DFT results

- Pb3SiO (Pm-3m): DFT-PBE cell volume V (5 atoms) 124.7 Å³